Simulation summary

DFT-PBEsol gives Pd₂CuSn in I4/mmm (under biaxial strain of -3% in the (010) plane) a density of states within about 0.2 eV of the Fermi level of 0.347 states/eV per atom, a mean Fermi velocity of 8.800 10⁵ m/s and a mean in-plane stress, positive in tension of -4.054 GPa. HSE12 predicts that Y₂In₂Se in R3̄m has a density of states within about 0.2 eV of the Fermi level of 0.186 states/eV per atom. hybrid DFT (HSE06) gives Fe₂PtPd in P4/mmm (under biaxial strain of +1.6% in the (001) plane) a density of states within about 0.2 eV of the Fermi level of 0.376 states/eV per atom, a spin polarisation near the Fermi level of -57.22 %, a largest spin moment on one atom of 3.536 μB, an energy relative to the unstrained cell of 1.240 meV/atom and a mean in-plane stress, positive in tension of 1.022 GPa. AM05 gives LaAg₂Al₂ in I4/mmm a density of states within about 0.2 eV of the Fermi level of 0.631 states/eV per atom.